Calculated properties

* SnPbGe2 [R3m]: revTPSS volume of the unit cell (hexagonal axes) 366.9 Å³, number of formula units Z 3